Calculated properties

With r2SCAN, we obtain for Li3Sc6Ag5Si4 [P-62m] a net magnetic moment of 0.00 μB per formula unit. With r2SCAN+rVV10, we obtain for CuBr2 [C2/m] a net magnetic moment of 0.00 μB per formula unit.